Computed values

B2 ZrCo (Pm-3m) by LAK => unit cell volume 35.36 Å³, number of formula units Z 1
orthorhombic As2I2NbP (Imm2, #44) by PET-OMAD-S (machine-learned potential) => unit cell volume (24 atoms) 633.1 Å³, volume per atom 26.38 Å³
tetragonal GeIrRuSi (P4mm, #99) by SevenNet-0 (machine-learned potential) (remark: doubtful: it relaxed to a cell whose proportions differ from the given one's by over 8%) => unit cell volume (Z = 1) 57.62 Å³
tetragonal H2NaPd (P4/mmm, #123) by r2SCAN meta-GGA => unit cell volume 43.16 Å³, number of atoms in the cell 4, volume per atom 10.79 Å³
cubic RuTaV2 (F-43m, #216) by r2SCAN meta-GGA => unit cell volume (Z = 4) 230.1 Å³
rhombohedral Hg3Te5Zn2 (R3m, #160) by HSE06 hybrid DFT => unit cell volume (hexagonal axes) 982.8 Å³, number of formula units Z 3
trigonal Ge14PbSi (P3m1, #156) by r2SCAN meta-GGA => unit cell volume 378.4 Å³, number of formula units Z 1
LiSbClF5 (P1) by r²SCAN+rVV10 => unit cell volume (Z = 1) 119.0 Å³, volume per atom 14.88 Å³
ζ-niobium pentoxide by r2SCAN meta-GGA => unit cell volume 337.9 Å³, number of atoms in the cell 28, volume per atom 12.07 Å³
ScAlO3 (R-3) by SevenNet-0 (machine-learned potential) => unit cell volume (hexagonal axes) 308.5 Å³, number of atoms in the cell 30
rhombohedral As4GaIn4Sb (R3m, #160) by DFT (PBEsol) => unit cell volume (hexagonal axes) 849.6 Å³, number of formula units Z 3
rhombohedral CaCo7Hf5Sb8TaTi (R3m, #160) by r2SCAN meta-GGA => unit cell volume (hexagonal axes, 69 atoms) 1315 Å³
trigonal mercuric bromide (P-3m1, #164) by r²SCAN+rVV10 => unit cell volume (3 atoms) 88.05 Å³
Cs2Cd2Te3 (C2/c) by r²SCAN+rVV10 => unit cell volume 2275 Å³, number of atoms in the cell 56
monoclinic As4CdHgSi2 (Pc, #7) by r2SCAN meta-GGA => unit cell volume 383.5 Å³, number of atoms in the cell 16
trigonal Ca2FeO3 (P-3m1, #164) by DFT (PBEsol) => unit cell volume 71.64 Å³, number of formula units Z 1
hexagonal BaBrHSe (P6_3mc, #186) by N12 => unit cell volume 246.7 Å³, number of atoms in the cell 8
tetragonal La3Zn (P4/mmm, #123) by r2SCAN meta-GGA => unit cell volume 127.1 Å³, number of atoms in the cell 4, volume per atom 31.78 Å³
orthorhombic BrCl3I2Rb2Sn (Fmm2, #42) by HSE06 hybrid DFT => unit cell volume 1336 Å³, number of atoms in the cell 36
rhombohedral BaNbO6Ta (R3, #146) by r²SCANh => unit cell volume (hexagonal axes) 452.8 Å³, number of atoms in the cell 27
Ti2Pd9Ge (P4/mmm) by r2SCAN meta-GGA => unit cell volume 177.1 Å³, number of formula units Z 1
BaCoO3 (C2) by r²SCAN+U => unit cell volume 382.5 Å³, number of atoms in the cell 30
Mg3Au2Ga (Immm) by r2SCAN meta-GGA => unit cell volume 228.0 Å³, number of formula units Z 2, volume per atom 19.00 Å³
rhombohedral AlC2N (R-3m, #166) by r2SCAN meta-GGA => unit cell volume (hexagonal axes) 124.0 Å³, number of atoms in the cell 12
TaWRe2 (Fm-3m) by r2SCAN meta-GGA => unit cell volume 251.8 Å³, number of atoms in the cell 16
tetragonal MgRu2Y3 (P4/mmm, #123) by r2SCAN meta-GGA => unit cell volume 135.5 Å³, number of formula units Z 1
monoclinic Sb2Sr (P2_1/m, #11) by r²SCAN+rVV10 => unit cell volume (Z = 2) 191.0 Å³
hexagonal IrPY (P6_3/mmc, #194) by r2SCAN meta-GGA => unit cell volume 113.3 Å³, number of atoms in the cell 6, volume per atom 18.88 Å³
trigonal Br6CdGeSn (P-31c, #163) by r²SCAN+rVV10 => unit cell volume (Z = 2) 553.7 Å³
trigonal AuCuNiSn2 (P3m1, #156) by HISS => unit cell volume (5 atoms) 86.89 Å³
orthorhombic Co3Se8Ta2 (Pbam, #55) by r2SCAN meta-GGA => unit cell volume (26 atoms) 562.1 Å³, volume per atom 21.62 Å³
trigonal DyHfYb (P-3, #147) by r2SCAN meta-GGA => unit cell volume (72 atoms) 2153 Å³